DFT results

crystal  space group  functional  remark  result
P-3m1 PtSe2(0001) on I-42m Cu2CdGeTe4(001)  -  r2SCAN+rVV10  this method failed a lab check: work of separation  ideal work of separation 0.36 J/m²
rhombohedral O2RbYb  R-3m  mBJ  -  conduction-band effective mass 0.63 m0
monoclinic La2O6Tc  P21/c  r²SCAN  -  conduction-band effective mass 2.10 m0
F-43m YNiBi(110) on Fm-3m MgSe(100)  -  r2SCAN+rVV10  -  ideal work of separation 0.786 J/m²; shortest nearest-neighbour distance across the interface 2.63 Å; interface dipole 0.324 eV